Calculated properties

Task: estimate the DFT (r2SCAN) result for Li₃CuO₃ in P4₂/mnm.
Answer: rms displacement of Li along c at 298 K 0.102 Å, root-mean-square displacement of lithium perpendicular to the c axis at 298 K 0.130 Å, rms displacement of Cu along c at 298 K 0.081 Å, root-mean-square displacement of copper perpendicular to the c axis at 298 K 0.074 Å, rms displacement of O along c at 298 K 0.095 Å and root-mean-square displacement of oxygen perpendicular to the c axis at 298 K 0.085 Å